First-principles data

Ba2In7Ge [P-4m2] by r2SCAN => unscreened Drude plasma frequency ħω_p 4.18 eV, minimum Drude plasma frequency over polarization directions 1.75 eV, lowest plasmon excitation energy 10.61 eV, plasmonic quality factor −ε_1/ε_2 at 633 nm 0.08, α_s (opaque sample) 38 %, fraction of daylight transmitted by a 10-nm-thick film 19 %
Sc4C2F3 [P-3m1] by r2SCAN+rVV10 => electronic density of states at the Fermi level N(E_F) 0.29 per eV per atom
Ca5Ga6Y [Immm] by r2SCAN => shear elastic modulus 20.0 GPa, E-modulus 52.2 GPa, Poisson's ratio ν 0.31, density 4.09 g/cm3, bulk modulus 43.9 GPa, elastic anisotropy (universal index) 11
InS3Sc [Cmc21] by r2SCANh (remark: the crystal is unstable) => energy to release solid elemental sulfur 0.608 eV per S atom
In2Pd5Zn2 [P-3m1] by r2SCAN => net magnetic moment μ 0.00 μ_B/atom
BaMgO7Si2Sr [P21], H interstitial (H_i) by HSE06 => (-1/+1) charge transition level above the VBM 4.30 eV, (-1/+1) charge transition level below the CBM 2.00 eV
AlInPSb [Pmm2], fixed InGaPSb cell by PET-OMAD-S (machine-learned potential) => lowest zone-center optical phonon frequency (negative if imaginary) 30.71 cm^-1
BaSn2Sr3 [Pmc21] by r2SCAN => splitting of the top two valence bands 0.02 eV
Ag2F6Th [Immm] by r2SCAN => electron effective mass along a 0.57 mₑ, b-axis electron effective mass 0.58 mₑ, electron effective mass along c 0.59 mₑ
AgPdPt4 [P4/mmm] by r2SCAN => unscreened plasma frequency 5.71 eV, root-mean-square Fermi velocity 3.85 ×10⁵ m/s, resistivity–mean free path product (ρλ) 7.27 ×10⁻¹⁶ Ω m², lowest plasma frequency ω_p 4.25 eV, maximum plasma energy ħω_p 6.32 eV, figure of merit ρλ along the optimal transport axis 5.97 ×10⁻¹⁶ Ω m²
AmCe2N3 [Immm] by r2SCAN => ⟨V_Bader⟩(Ce) 17.7 Å³, ⟨V_Bader⟩(Am) 19.0 Å³, ⟨V_Bader⟩(N) 14.2 Å³
TaHfRu6 [P4/mmm] by PBEsol => B_0 278 GPa
MoSe6VW [Cm] by rVV10 => net magnetic moment μ 0.08 μ_B/atom
CdP8Zn3 [P1] by r2SCAN => average distance between Zn and its 4 nearest neighbours 2.392 Å
Fe2OF3 [Cm] by r2SCAN+U => distance to the convex hull 47 meV/atom, density 4.38 g/cm3
beta-barium orthotitanate, Al substitutional on Ti (AlTi) by HSE06 => ZPL (e⁻ capture at q = 0) 4.51 eV, E_rel (e⁻ capture at q = 0) 1.29 eV, ⟨ħω⟩ (e⁻ capture, initial q = 0) 50 meV, lower bound on the Huang–Rhys factor S for electron capture in charge state 0 25.9, classical CC-diagram barrier to nonradiative electron trapping by a defect of charge 0 2.00 eV, PL peak position for radiative electron capture by the 0 charge state 3.22 eV
B2BaHfO6 [R-3c], calculated at 300 K by r2SCAN => 50% quantile of the κ_L-weighted phonon frequency distribution 66 cm^-1, 90% quantile of the κ_L-weighted phonon frequency distribution 229 cm^-1
CaIn2Pd4Y [P-6m2], (0001) surface, terminated by a half layer of Ca over Pd by r2SCAN => surface energy 1.00 J m⁻²
N2O (nitrous oxide) [Pnma], under an applied pressure of 2 GPa by HSE06+D3 (remark: without LO-TO splitting) => maximum zone-center phonon frequency (no LO-TO splitting) 2513 cm^-1
TaSe3 (tantalum triselenide) [P21/m], calculated at 600 K by r2SCAN+rVV10 => third-order force as a percentage of the second-order force for classical thermal displacements 20, percentage share of four-phonon interactions in the scattering of heat-conducting phonons 6, coherence contribution to lattice thermal conductivity in percent 5
NOV [I41md] by PBEsol => computed E_g^dir 0.562 eV
Cs2F5Mn [P4/mmm] by r2SCAN+U => computed min. direct gap 2.40 eV
Co8NbY3 [R3m] by r2SCAN => volume magnetization μ_0M 0.50 T, spin polarization at E_F -34 %
Co2Fe3 [I4/mmm] by PBEsol+SOC => net magnetic moment μ 2.19 μ_B/atom
La2N4SrTh [Fmm2] by r2SCAN shifted to the HSE06 gap => computed absorption onset relative to the band gap 0.30 eV, optical absorption edge at 10 μm⁻¹ (direct transitions only) 2.38 eV, absorption coefficient at 589 nm from direct transitions 5.1 per μm, ideal PCE at 0.5 μm absorber thickness (direct transitions only) 22.3 %
AgAsIn2Se2 [I-4m2] by GAM => B_0 36 GPa
Ba2P7I [P21/m] by r2SCAN+rVV10 => mean onsite force constant of the barium atoms 55 N/m, mean onsite force constant of the phosphorus atoms 181 N/m, mean onsite force constant of the iodine atoms 47 N/m
Pm-3m SrMg(100) on P21/c Ba2Bi2O5(011) by r2SCAN+rVV10 (remark: this method failed a lab check: work of separation) => separation work 1.90 J m⁻²
RbFeBr3 [P-1] by r2SCAN+U+rVV10 => net magnetic moment μ 0.00 μ_B/atom
BaCuSe2 [P4/nmm] by r2SCAN+rVV10 => ρλ product along the least favorable axis 112 ×10⁻¹⁶ Ω m²
PbTe(111) (Fm-3m) on a ZnS(0001)A (P63mc) [4H polytype] substrate by r2SCAN+rVV10 with HSE06 band edges => valence band offset (PbTe relative to ZnS) 2.02 eV
Y4MgNi [C2/c] by r2SCAN => E_form -0.09 eV/atom